Simulation summary

CaMgO2 [R-3m] / r2SCAN+U / unit cell volume (hexagonal axes): 137.8 Å³ / number of formula units Z: 3 / volume per atom: 11.48 Å³
MgZn3Hg2S5Se [No. 8] / DFT (PBEsol) / unit cell volume: 531.0 Å³ / number of formula units Z: 2